First-principles data

At the r2SCAN level, tristrontium tungstate (Sr3WO6) (space group No. 148) (at 600 K) shows a third- to second-order force ratio F_3/F_2 in percent at classical thermal displacements of 23, a percentage contribution of four-phonon processes to the scattering of heat-carrying phonons of 7 and a percent of lattice heat conduction due to interband phonon tunneling of 17. At the r2SCAN+rVV10 level, diantimony trisulfide (Sb2S3) (space group No. 12) (at 300 K) shows a third- to second-order force ratio F_3/F_2 in percent at classical thermal displacements of 17, a percentage contribution of four-phonon processes to the scattering of heat-carrying phonons of 12 and a percent of lattice heat conduction due to interband phonon tunneling of 9. At the r2SCAN+U level, Fe1 Ni2 O12 P3 Sr1 (space group No. 74) (at 600 K) shows a third- to second-order force ratio F_3/F_2 in percent at classical thermal displacements of 19, a percentage contribution of four-phonon processes to the scattering of heat-carrying phonons of 12 and a percent of lattice heat conduction due to interband phonon tunneling of 21. At the r2SCAN+rVV10 level, K2 Mn1 Se2 (space group No. 72) (at 300 K) shows a third- to second-order force ratio F_3/F_2 in percent at classical thermal displacements of 25, a percentage contribution of four-phonon processes to the scattering of heat-carrying phonons of 12 and a percent of lattice heat conduction due to interband phonon tunneling of 9. According to r2SCAN+rVV10, Te6 Zr5 (space group No. 164) (at 600 K) has a third- to second-order force ratio F_3/F_2 in percent at classical thermal displacements of 23, a percentage contribution of four-phonon processes to the scattering of heat-carrying phonons of 17 and a percent of lattice heat conduction due to interband phonon tunneling of 42. According to r2SCAN, calcite-type AlBO3 (space group R-3c) (at 300 K) has a third- to second-order force ratio F_3/F_2 in percent at classical thermal displacements of 11, a percentage contribution of four-phonon processes to the scattering of heat-carrying phonons of 3 and a percent of lattice heat conduction due to interband phonon tunneling of 1. According to r2SCAN, As1 Ge2 Hg2 P3 (space group No. 5) (at 300 K) has a third- to second-order force ratio F_3/F_2 in percent at classical thermal displacements of 18, a percentage contribution of four-phonon processes to the scattering of heat-carrying phonons of 21 and a percent of lattice heat conduction due to interband phonon tunneling of 3. At the r2SCAN level, S3 Sn1 Sr1 (space group No. 63) (at 300 K) shows a third- to second-order force ratio F_3/F_2 in percent at classical thermal displacements of 19, a percentage contribution of four-phonon processes to the scattering of heat-carrying phonons of 6 and a percent of lattice heat conduction due to interband phonon tunneling of 5. At the r2SCAN level, AlSbO4 (space group Cmmm) (at 600 K) shows a third- to second-order force ratio F_3/F_2 in percent at classical thermal displacements of 16, a percentage contribution of four-phonon processes to the scattering of heat-carrying phonons of 6 and a percent of lattice heat conduction due to interband phonon tunneling of 3. According to r2SCAN, Mg2 O7 Ta2 (space group No. 2) (at 300 K) has a third- to second-order force ratio F_3/F_2 in percent at classical thermal displacements of 14, a percentage contribution of four-phonon processes to the scattering of heat-carrying phonons of 8 and a percent of lattice heat conduction due to interband phonon tunneling of 12. According to r2SCAN, N7 Na1 P4 (space group No. 15) (at 300 K) has a third- to second-order force ratio F_3/F_2 in percent at classical thermal displacements of 11, a percentage contribution of four-phonon processes to the scattering of heat-carrying phonons of 9 and a percent of lattice heat conduction due to interband phonon tunneling of 3. According to r2SCAN, N3 W1 Y1 (space group No. 11) (at 300 K) has a third- to second-order force ratio F_3/F_2 in percent at classical thermal displacements of 13, a percentage contribution of four-phonon processes to the scattering of heat-carrying phonons of 4 and a percent of lattice heat conduction due to interband phonon tunneling of 3. According to r2SCAN, Tb2O(SeO3)2 (space group P42/ncm) (at 300 K) has a third- to second-order force ratio F_3/F_2 in percent at classical thermal displacements of 14, a percentage contribution of four-phonon processes to the scattering of heat-carrying phonons of 5 and a percent of lattice heat conduction due to interband phonon tunneling of 13. According to r2SCAN, stannite CZSiS (space group No. 121) (at 300 K) has a third- to second-order force ratio F_3/F_2 in percent at classical thermal displacements of 20, a percentage contribution of four-phonon processes to the scattering of heat-carrying phonons of 13 and a percent of lattice heat conduction due to interband phonon tunneling of 2. According to r2SCAN, double perovskite Ba2LuSbO6 (at 600 K) has a third- to second-order force ratio F_3/F_2 in percent at classical thermal displacements of 20, a percentage contribution of four-phonon processes to the scattering of heat-carrying phonons of 25 and a percent of lattice heat conduction due to interband phonon tunneling of 15. At the r2SCAN level, Ir1 O6 Sc1 Y1 (space group No. 163) (at 300 K) shows a third- to second-order force ratio F_3/F_2 in percent at classical thermal displacements of 15, a percentage contribution of four-phonon processes to the scattering of heat-carrying phonons of 4 and a percent of lattice heat conduction due to interband phonon tunneling of 4. At the r2SCAN level, gamma-sodium aluminum dioxide (at 300 K) shows a third- to second-order force ratio F_3/F_2 in percent at classical thermal displacements of 16, a percentage contribution of four-phonon processes to the scattering of heat-carrying phonons of 13 and a percent of lattice heat conduction due to interband phonon tunneling of 14. According to r2SCAN+rVV10, Ba4As2S (space group I-42d) (at 300 K) has a third- to second-order force ratio F_3/F_2 in percent at classical thermal displacements of 19, a percentage contribution of four-phonon processes to the scattering of heat-carrying phonons of 10 and a percent of lattice heat conduction due to interband phonon tunneling of 18. According to r2SCAN+U, CoMnP2O7 (space group P1) (at 300 K) has a third- to second-order force ratio F_3/F_2 in percent at classical thermal displacements of 13 and a percent of lattice heat conduction due to interband phonon tunneling of 25. According to r2SCAN, Hf2ZrNi4Bi4 (space group I-42m) (at 600 K) has a third- to second-order force ratio F_3/F_2 in percent at classical thermal displacements of 20, a percentage contribution of four-phonon processes to the scattering of heat-carrying phonons of 6 and a percent of lattice heat conduction due to interband phonon tunneling of 4. At the r2SCAN level, Ru4 Si3 (space group No. 62) (at 600 K) shows a third- to second-order force ratio F_3/F_2 in percent at classical thermal displacements of 23, a percentage contribution of four-phonon processes to the scattering of heat-carrying phonons of 13 and a percent of lattice heat conduction due to interband phonon tunneling of 34. According to r2SCAN, Rb2Co3S4 (space group Ibam) (at 300 K) has a third- to second-order force ratio F_3/F_2 in percent at classical thermal displacements of 24, a percentage contribution of four-phonon processes to the scattering of heat-carrying phonons of 16 and a percent of lattice heat conduction due to interband phonon tunneling of 10. At the r2SCAN level, YAM (yttrium aluminium monoclinic) (at 600 K) shows a third- to second-order force ratio F_3/F_2 in percent at classical thermal displacements of 20, a percentage contribution of four-phonon processes to the scattering of heat-carrying phonons of 17 and a percent of lattice heat conduction due to interband phonon tunneling of 45. At the r2SCAN level, Mg1 O6 Rh1 Sr2 (space group No. 87) (at 300 K) shows a third- to second-order force ratio F_3/F_2 in percent at classical thermal displacements of 16, a percentage contribution of four-phonon processes to the scattering of heat-carrying phonons of 18 and a percent of lattice heat conduction due to interband phonon tunneling of 16. According to r2SCAN, Ca11 Fe2 N10 (space group No. 8) (at 600 K) has a third- to second-order force ratio F_3/F_2 in percent at classical thermal displacements of 24, a percentage contribution of four-phonon processes to the scattering of heat-carrying phonons of 11 and a percent of lattice heat conduction due to interband phonon tunneling of 35. According to r2SCAN, magnesium monoxide (MgO) (space group No. 186) (at 600 K) has a third- to second-order force ratio F_3/F_2 in percent at classical thermal displacements of 24, a percentage contribution of four-phonon processes to the scattering of heat-carrying phonons of 10 and a percent of lattice heat conduction due to interband phonon tunneling of 1. According to r2SCAN, BaMg2Ga2N4 (space group Cm) (at 600 K) has a third- to second-order force ratio F_3/F_2 in percent at classical thermal displacements of 23, a percentage contribution of four-phonon processes to the scattering of heat-carrying phonons of 8 and a percent of lattice heat conduction due to interband phonon tunneling of 8. At the r2SCAN level, Ni4B3 (space group C2/c) (at 600 K) shows a third- to second-order force ratio F_3/F_2 in percent at classical thermal displacements of 24, a percentage contribution of four-phonon processes to the scattering of heat-carrying phonons of 11 and a percent of lattice heat conduction due to interband phonon tunneling of 14. According to r2SCAN, Mg1 N2 Ti1 (space group No. 62) (at 300 K) has a third- to second-order force ratio F_3/F_2 in percent at classical thermal displacements of 13, a percentage contribution of four-phonon processes to the scattering of heat-carrying phonons of 10 and a percent of lattice heat conduction due to interband phonon tunneling of 3. At the r2SCAN level, barium metaphosphate (BaP2O6) (space group No. 14) (at 300 K) shows a third- to second-order force ratio F_3/F_2 in percent at classical thermal displacements of 13. According to r2SCAN, Al1 Cu1 Hg2 S4 (space group No. 82) (at 300 K) has a third- to second-order force ratio F_3/F_2 in percent at classical thermal displacements of 24, a percentage contribution of four-phonon processes to the scattering of heat-carrying phonons of 37 and a percent of lattice heat conduction due to interband phonon tunneling of 13. According to r2SCAN+U, calcite-type manganous carbonate (at 300 K) has a third- to second-order force ratio F_3/F_2 in percent at classical thermal displacements of 13, a percentage contribution of four-phonon processes to the scattering of heat-carrying phonons of 10 and a percent of lattice heat conduction due to interband phonon tunneling of 6.